amorphous As–Se–S (10 at.% As, 76 at.% Se and 14 at.% S) | r2SCAN+rVV10 (remark: a learned potential made the glass) | high-frequency relative permittivity (ε∞) 7.20 | ε(0) 9.35
amorphous YHfO (atomic ratio Y:Hf:O = 18.2:18.2:63.6) | r2SCAN+rVV10 (remark: a learned potential made the glass) | high-frequency relative permittivity (ε∞) 4.10 | ε(0) 20.0
amorphous aluminum silicon oxide (Si/(Al+Si) = 0.28) | r2SCAN+rVV10 (remark: a learned potential made the glass) | high-frequency relative permittivity (ε∞) 2.64 | ε(0) 7.24
amorphous HfAlSiON (28 at.% Hf, 10 at.% Al, 2 at.% Si, 30 at.% O and 30 at.% N) | r2SCAN+rVV10 (remark: a learned potential made the glass) | high-frequency relative permittivity (ε∞) 5.28 | ε(0) 20.8
amorphous SiBAlON (24.6 at.% Si, 13.1 at.% B, 3.3 at.% Al, 29.5 at.% O and 29.5 at.% N) | r2SCAN+rVV10 (remark: a learned potential made the glass) | high-frequency relative permittivity (ε∞) 2.96 | ε(0) 5.75
amorphous silicon magnesium oxide (Mg/(Si+Mg) = 0.41) | r2SCAN+rVV10 (remark: a learned potential made the glass) | high-frequency relative permittivity (ε∞) 2.48 | ε(0) 6.54
amorphous Ta67Ba33 oxide | r2SCAN+rVV10 (remark: a learned potential made the glass) | high-frequency relative permittivity (ε∞) 3.71 | ε(0) 15.4
amorphous aluminum boron silicon oxide (B/(Al+B+Si) = 0.18, Si/(Al+B+Si) = 0.06) | r2SCAN+rVV10 (remark: a learned potential made the glass) | high-frequency relative permittivity (ε∞) 2.72 | ε(0) 7.50
amorphous aluminum silicon lanthanum oxide (Si/(Al+Si+La) = 0.17, La/(Al+Si+La) = 0.16) | r2SCAN+rVV10 (remark: a learned potential made the glass) | high-frequency relative permittivity (ε∞) 2.95 | ε(0) 10.1
amorphous tantalum titanium zirconium hafnium oxide (Ti/(Ta+Ti+Zr+Hf) = 0.27, Zr/(Ta+Ti+Zr+Hf) = 0.21, Hf/(Ta+Ti+Zr+Hf) = 0.1) | r2SCAN+rVV10 (remark: a learned potential made the glass) | high-frequency relative permittivity (ε∞) 4.74 | ε(0) 21.3
amorphous ZrScHfON (26.6 at.% Zr, 8.3 at.% Sc, 4.8 at.% Hf, 30.8 at.% O and 29.6 at.% N) | r2SCAN+rVV10 (remark: a learned potential made the glass) | high-frequency relative permittivity (ε∞) 6.25 | ε(0) 31.2
amorphous titanium niobium tantalum bismuth oxide (Nb/(Ti+Nb+Ta+Bi) = 0.26, Ta/(Ti+Nb+Ta+Bi) = 0.24, Bi/(Ti+Nb+Ta+Bi) = 0.2) | r2SCAN+rVV10 (remark: a learned potential made the glass) | high-frequency relative permittivity (ε∞) 4.91 | ε(0) 28.3
amorphous silicon niobium zirconium titanium oxide (Nb/(Si+Nb+Zr+Ti) = 0.3, Zr/(Si+Nb+Zr+Ti) = 0.07, Ti/(Si+Nb+Zr+Ti) = 0.05) | r2SCAN+rVV10 (remark: a learned potential made the glass) | high-frequency relative permittivity (ε∞) 3.07 | ε(0) 8.25
amorphous Ge–Sb–Se (15 at.% Ge, 20 at.% Sb and 65 at.% Se) | r2SCAN+rVV10 (remark: a learned potential made the glass) | high-frequency relative permittivity (ε∞) 8.09 | ε(0) 16.2
amorphous Si77Al13La10 oxide | r2SCAN+rVV10 (remark: a learned potential made the glass; the cells have voids) | high-frequency relative permittivity (ε∞) 2.44 | ε(0) 5.69